DFT results

| compound | space group | functional | result |
|---|---|---|---|
| tetragonal HfNa2BrI5 | No. 107 | PET-MAD-S 1.6 (machine-learned potential) | conventional cell volume (18 atoms) 788.9 Å³ |
| GaAl5Sb6 | Pm | PET-MAD-S 1.6+D3(BJ) (machine-learned potential) | conventional cell volume 347.8 Å³; number of atoms in the cell 12 |
| Cs2BaCdAs2 | Pccm | r2SCAN meta-GGA | conventional cell volume 458.4 Å³; number of atoms in the cell 12; volume per atom 38.20 Å³ |
| CSi3 | P-4m2 | GFN1-xTB (tight binding) | conventional cell volume (8 atoms) 128.0 Å³ |
| monoclinic sodium trivanadate (NaV3O8) | No. 11 | r2SCAN meta-GGA | conventional cell volume (Z = 2) 313.7 Å³ |
| tetragonal SnCd3Se4 | No. 121 | HSE06 hybrid DFT | conventional cell volume 499.4 Å³; number of formula units Z 2; volume per atom 31.21 Å³ |
| hexagonal SnAlHf4C2 | No. 187 | DFT (PBEsol) | conventional cell volume 132.8 Å³; number of formula units Z 1 |
| monoclinic MnZr2Ge2 | No. 12 | r2SCAN meta-GGA | conventional cell volume 356.0 Å³; number of formula units Z 4 |
| monoclinic K4Sb3Br3 | No. 8 | DFT (PBEsol) | conventional cell volume (Z = 2) 719.8 Å³; volume per atom 35.99 Å³ |
| tetragonal Ni2PtCoFe4 | No. 123 | DFT (PBEsol) | conventional cell volume (Z = 1) 91.65 Å³ |
| monoclinic Al2InAsP2 | No. 8 | r²SCAN+D4 | conventional cell volume (Z = 2) 272.1 Å³ |
| tetragonal Bi4Hf5 | No. 87 | r2SCAN meta-GGA | conventional cell volume 471.5 Å³; number of formula units Z 2; volume per atom 26.19 Å³ |